Computed values

Ca2CdTeO6 in R3 | r2SCAN+D4 | static relative permittivity: 12
Yb8Tl3 in P-1 | DFT (r2SCAN) | mean Bader atomic volume of ytterbium: 23.6 Å³ | mean Bader atomic volume of thallium: 48.8 Å³
NaTbO2 in I4_1/amd | DFT (r2SCAN) | electron Fröhlich coupling constant: 2.25 | conduction-band polaron binding energy: 139 meV | electron-polaron mass m_pol: 0.64 m_0 | effective LO phonon energy ħω_LO: 60 meV
IrCu3Al6 in P3m1 | DFT (r2SCAN) | calculated energy gap including spin-orbit interaction: 0.00 eV